First-principles data

In0.4375Al0.5625As/In0.6875Al0.1875Ga0.125P heterostructure, coherently strained to (001)-oriented GaAs
functional: HSE06 + spin-orbit coupling
conduction band offset ΔE_c (positive if lower in In0.4375Al0.5625As): -0.056 eV
valence band offset ΔE_v (positive if lower in In0.6875Al0.1875Ga0.125P): 0.350 eV
calculated E_g(In0.4375Al0.5625As): 1.669 eV
calculated E_g(In0.6875Al0.1875Ga0.125P): 1.962 eV

UMoC2 in #62
functional: DFT-r2SCAN
proportion of the positive part of the thermal expansion coefficient α at 300 K cancelled by phonons with Grüneisen parameter γ < 0, from the r2SCAN functional: 0.00 %
fully quasi-harmonic mean linear thermal expansivity at T = 300 K computed with r2SCAN: 5.7 ppm/°C
measured: linear thermal expansion coefficient 8.6 10⁻⁶/K (neutron diffraction)

Th2(BO4)(PO4) in #14
functional: DFT-r2SCAN
boron electric field gradient (V_zz): -0.172 ×10²¹ V/m²
η of the EFG at B: 0.94
absolute value of the nuclear quadrupole coupling constant of boron: 0.169 MHz
highest nuclear quadrupole resonance frequency of boron: 0.096 MHz
phosphorus electric field gradient (V_zz): -1.19 ×10²¹ V/m²
η of the EFG at P: 0.37

Na2CoO3 in C2/m
functional: r2SCAN+U
average Bader volume per Na atom: 7.4 Å^3
average Bader volume per Co atom: 7.1 Å^3
average Bader volume per O atom: 12.8 Å^3

film of YOF (0001) on Ir (100)
functional: r2SCAN+rVV10
remark: an idealized interface; this method failed its lab check
relaxed-ion A/C of the interface: -0.3 m²/F
relaxed-ion EOT penalty: -0.1 Å

Si0.65La0.35O1.82 glass
functional: DFT-HSE06
remark: a learned potential made the glass
calculated band gap including tail states: 5.723 eV

TaSn2 in #70, (100)-oriented surface, 8.4 Å film
functional: r2SCAN+D3(BJ)-ATM
surface energy γ: 1.63 J/m²

LaSc2O2N in #164
functional: DFT-r2SCAN
n(O 2p) per atom summed over filled states: 4.9
O 2p-band center vs. E_F (occupied states): -5.92 eV
n(N 2p) per atom summed over filled states: 4.3
N 2p-band center vs. E_F (occupied states): -4.21 eV